{"formula": "NaKSi2O5", "sg": "P21/c, No. 14", "xc": "the Bethe-Salpeter equation (on r2SCAN's bands)", "binding energy of the lowest singlet exciton by the Bethe-Salpeter equation [eV]": 1.061, "height of the lowest singlet exciton above the lowest triplet [meV]": 181.5, "best-polarised oscillator strength of the first bright exciton [per nm³]": 1.2, "total oscillator strength of the first bright exciton [per nm³]": 0.39, "separation of the lowest singlet from the first that isn't dark [meV]": 0.000, "height of the first bright exciton above the lowest singlet [meV]": 0.000}
{"formula": "Na2Ca2(CO3)3", "sg": "Amm2", "xc": "the Bethe-Salpeter equation (on r2SCAN's bands)", "binding energy of the lowest singlet exciton by the Bethe-Salpeter equation [eV]": 2.632, "height of the lowest singlet exciton above the lowest triplet [meV]": 286.7, "separation of the lowest singlet from the first that isn't dark [meV]": 1378, "height of the first bright exciton above the lowest singlet [meV]": 1737}
{"formula": "WTa12O33", "sg": "C2, No. 5", "xc": "the Bethe-Salpeter equation (on r2SCAN's bands)", "binding energy of the lowest singlet exciton by the Bethe-Salpeter equation [eV]": 0.770, "separation of the lowest singlet from the first that isn't dark [meV]": 646, "height of the lowest singlet exciton above the lowest triplet [meV]": 7.2}
{"formula": "MgCN2", "sg": "R-3m, No. 166", "xc": "the Bethe-Salpeter equation (on r2SCAN's bands)", "binding energy of the lowest singlet exciton by the Bethe-Salpeter equation [eV]": 1.929, "separation of the lowest singlet from the first that isn't dark [meV]": 1484, "height of the lowest singlet exciton above the lowest triplet [meV]": 434.8}